* VSnS<sub>3</sub>Se [P3m1]: LDA (remark: another spin order may be lower) net magnetic moment 1.09 μB per formula unit
* La2Ni3Rh [R-3m]: r2SCAN net magnetic moment 0.00 μB per formula unit